Computed values

Crystal	Symmetry	Theory	Result
rhombohedral As3In5P2	R3m	PET-MAD-S 1.6 (machine-learned potential)	cell volume V (hexagonal axes) 819.4 Å³; number of formula units Z 3
rhombohedral InN4ScY2	R3m	r2SCAN meta-GGA	cell volume V (hexagonal axes) 319.3 Å³; number of atoms in the cell 24; volume per atom 13.30 Å³
ZrTi3O8	Cm	DFT (PBE)	cell volume V 309.7 Å³; number of formula units Z 2
rhombohedral Ba2Cs2Po2Pt	R-3m	r2SCAN meta-GGA	cell volume V (hexagonal axes, Z = 3) 971.7 Å³